Simulation summary

Formula  Symmetry  Method  H2 release energy [eV per molecule]
Ca2FeH6  Fm-3m  r2SCAN+rVV10  1.43